Computed values

When CSeTi₂ in #160 is calculated with DFT (r2SCAN), the minimum Ti–C interatomic distance is 2.14 angstrom and the minimum Ti–Se interatomic distance is 2.62 angstrom. When AuLiMoO₄ in #82 is calculated with BEEF-vdW, the enthalpy of formation is -1.57 eV atom⁻¹.